- theta-aluminum oxide: r²SCAN volume of the conventional unit cell (Z = 4) 187.0 Å³
- tetragonal tungsten dioxide (WO₂) (I4₁/a): r2SCAN+D3(BJ) volume of the conventional unit cell (96 atoms) 1059 Å³